First-principles data

compound & symmetry & functional & result \\
\hline
orthorhombic VRbOF₄ & Pnma & PBE+U & unit cell volume 483.6 Å³; number of formula units Z 4 \\
NaCl-type YbTe & - & RPBE & volume of the conventional unit cell 263.8 Å³; number of atoms in the cell 8; volume per atom 32.98 Å³ \\
cubic PbLa₃ & Pm3̄m & r2SCAN+SOC & volume of the conventional unit cell 130.2 Å³; number of formula units Z 1 \\
tetragonal Ta₂N₃ & P4̄m2 & DFT (r2SCAN) & cell volume V (5 atoms) 51.05 Å³ \\